DFT results

chalcopyrite zinc germanium phosphide by r2SCAN, from the elastic constants → polycrystalline longitudinal sound velocity 6.16 km s⁻¹, S-wave velocity VS of the polycrystalline aggregate 3.64 km s⁻¹, Debye temperature θD calculated from elastic constants 440 K; vs experiment: Debye temperature 428 K (chalcopyrite, calorimetric, 0 K value, low-temperature specific heat)